With r²SCAN, we obtain for Cu₃La₂Pd₄ (#12) a cell volume (Z = 2) of 319.1 Å³.
With HISS, we obtain for F₆LiRhSr (#149) a conventional cell volume of 125.0 Å³ and a number of atoms in the cell of 9.
Calculations on B₂Se₄Zn (#82) with r²SCANh yield a cell volume V (Z = 2) of 260.8 Å³.
With AM05, we obtain for ordered PbS₀.₅Se₀.₅ (#123) a conventional cell volume (4 atoms) of 109.5 Å³.
With r²SCANh, we obtain for ordered In₀.₂Al₀.₈P (#33) a unit-cell volume of 854.4 Å³ and a number of atoms in the cell of 40.
With HSE, we obtain for F₆PtSr (#225) a volume of the conventional unit cell of 653.1 Å³, a number of atoms in the cell of 32 and a volume per atom of 20.41 Å³.
With SevenNet-0 (machine-learned potential), we obtain for CsTlSiCl5Br (Imm2) a conventional cell volume (18 atoms) of 564.3 Å³ and a volume per atom of 31.35 Å³.
Calculations on BiNa₆Sb (#187) with PBE+D3(BJ) yield a unit cell volume of 230.5 Å³ and a number of atoms in the cell of 8.
Calculations on BiNi₂Tb₅ (#140) with r²SCAN yield a conventional cell volume (32 atoms) of 797.4 Å³.
With r²SCAN+rVV10, we obtain for HLiS (#40) a unit cell volume (Z = 4) of 184.9 Å³.
Calculations on ordered Cd₀.₅Hg₀.₅S (#31) with GGA-PBEsol yield a conventional cell volume (8 atoms) of 201.3 Å³.
Calculations on AlTi₂Zn (#139) with GGA-PBEsol yield a unit cell volume of 121.9 Å³ and a number of formula units Z of 2.
With r²SCAN, we obtain for GeMoNb (#62) a volume of the unit cell of 193.8 Å³, a number of formula units Z of 4 and a volume per atom of 16.15 Å³.
With r²SCAN, we obtain for Ge₇P₁₂Sr (#148) a unit cell volume (hexagonal axes) of 1289 Å³ and a number of atoms in the cell of 60.
Calculations on InGaO3 (R3c) with PET-OMAD-S (machine-learned potential) yield a conventional cell volume (hexagonal axes, Z = 6) of 331.7 Å³.
With GGA-PBEsol, we obtain for α-AlBr₄Cu a unit cell volume (Z = 2) of 342.0 Å³.
With r²SCAN, we obtain for MgReH9 (P-6) a volume of the unit cell of 121.2 Å³ and a number of atoms in the cell of 11.
Calculations on Ir₃Pa₃Sb₄ (#220) with r²SCAN yield a unit cell volume (40 atoms) of 897.6 Å³.
With r²SCAN, we obtain for C₆HfNbSi₄ (#8) a unit cell volume of 282.6 Å³, a number of atoms in the cell of 24 and a volume per atom of 11.78 Å³.
With SevenNet-l3i5 (machine-learned potential), we obtain for CdO₆PbSb₂ (#146) a cell volume V (hexagonal axes) of 504.3 Å³ and a number of formula units Z of 3.
Calculations on Se₃Ti (#11) with rev-vdW-DF2 yield a cell volume of 170.5 Å³ and a number of atoms in the cell of 8.
Calculations on O₄SnZr (#65) with PET-OMat-S (machine-learned potential) yield a cell volume (12 atoms) of 154.8 Å³.
Calculations on K₃O₈Ta (#121) with DFT-LDA yield a volume of the unit cell of 329.4 Å³, a number of atoms in the cell of 24 and a volume per atom of 13.73 Å³.
Calculations on AuMg5 (P-62m) with GGA-PBEsol yield a cell volume (6 atoms) of 118.3 Å³.